NiTi₂O₅ (Cmcm)
functional: r²SCAN+U
E above hull: 34 meV per atom
density ρ: 4.29 g/cc

Ni₃AgPb₂Bi (Cm)
functional: MACE-MPA-0 (machine-learned potential)
remark: without LO-TO splitting
top zone-centre optical mode: 165 cm⁻¹

PdZn₇ (Fm3̄m), Al dopant on a Zn site (next to 12 Zn), 1/28 substitution
functional: AM05
remark: doubtful: it includes the strain energy of another functional's geometry
ΔE_sub: 0.18 eV

diamond cubic silicon (Fd3̄m), substitutional Zn impurity paired with a substitutional As impurity
functional: r2SCAN
ε(0/1−) − E_v: 0.17 eV